{"compound": "TiN(100)/1L-BiOCl", "method": "r²SCAN+rVV10", "work per unit area to rigidly separate the interface [J m⁻²]": 0.542, "height of the monolayer above the substrate surface [Å]": 2.897, "contact work function [eV]": 2.890, "vacuum level shift on adding the 2D layer [eV]": 1.201}